First-principles data

Compound & Symmetry & Case & Theory & Remark & Work function φ [eV] \\
\hline
CoZn & P4/mmm & (201) surface & r2SCAN & - & 4.5 \\
tetragonal NiAuIn$_4$(101) surface & P4/mmm & 3.7 Å thick film & HSE06 & - & 3.9 \\
orthorhombic TiCuGe(001) surface & Pnma & Cu-terminated, with Cu beneath & r2SCAN & - & 4.1 \\
Ba$_3$Sr & - & (001)-oriented film, slab thickness ca. 14 Å, Miller indices {110} referred to the underlying cubic lattice & PBEsol & - & 2.5 \\
MgAg4Al2 & R-3m & (0001) surface, 13.9 Å film & r2SCAN & doubtful & 3.8 \\
half-Heusler MnPtSb(110) surface & - & - & r2SCAN & - & 4.6 \\
AgGa2AsSe2 & I-4m2 & (100) surface, 10.0 Å film & PBEsol & - & 4.5 \\
tetragonal BaMgAg$_2$In(100) surface & I-4m2 & 6.8 Å thick film & LDA & - & 3.4 \\
SrPdSn3 & I4mm & (101) surface, ending in Sn over Pd & r2SCAN & - & 4.5 \\
Th2Ge & I4/mcm & (310) surface & r2SCAN & - & 3.3 \\
hexagonal Ni$_5$P$_2$(0001) surface & P6$_3$cm & terminated by 3 Ni, with 2 Ni beneath & r2SCAN & - & 4.7 \\
orthorhombic Sc$_5$As$_2$Se(100) surface & Pnma & terminated by half a layer of Sc, with Se, 2 Sc, 2 As, Sc, Sc, Sc, Sc, 2 As, 2 Sc, Se, 2 Sc and Se beneath & r2SCAN & - & 3.3 \\
HfTiMnRh & - & (110)-oriented film, thickness ~9 Å, Cu replacing the outermost Mn atoms & HISS & - & 4.2 \\
orthorhombic LaPdSn$_2$(100) surface & Cmcm & 11.2 Å thick film & r2SCAN & - & 3.7 \\
monoclinic Ir$_3$Se$_2$Te$_4$(110) surface & C2/m & 7.7 Å thick film & r2SCAN & - & 5.2 \\
FeSb2 & Pnnm & (010) surface & r2SCAN & - & 4.8 \\
cubic Ca$_3$Ni$_4$Ga$_4$(211) surface & I-43m & terminated by NiGa (out of CaNiGa), with 2 Ni beneath & r2SCAN & - & 3.9 \\
Ti2NbSi6 & C222 & (010) surface, ending in half a plane of Nb over 2 Si & r2SCAN & - & 4.0 \\
tetragonal ZrTa$_2$Si$_2$(100) surface & P4/mbm & 10.3 Å thick film & HSE06 & - & 4.3 \\
cubic CaAu$_5$(111) surface & F-43m & terminated by half a layer of Au, with Au and Ca beneath & r2SCAN & - & 4.3 \\
Ga$_3$Pd$_2$Ce(11$\bar{2}$0) surface & P6/mmm & - & r2SCAN & - & 4.0 \\
InSn & P-6m2 & (11-20) surface, 9.7 Å film & optPBE-vdW & - & 4.1 \\
orthorhombic ZrTi$_2$Ni(021) surface & Cmcm & without spin polarization & r2SCAN & - & 3.6 \\
monoclinic Mg$_8$AgZn$_2$(100) surface & C2/m & MgZn-terminated, with Mg beneath & r2SCAN & - & 4.0 \\